Computed values

KYGeSe4 (space group P21)
functional: r2SCAN+rVV10
valence-band separation Ev1 − Ev2: 0.03 eV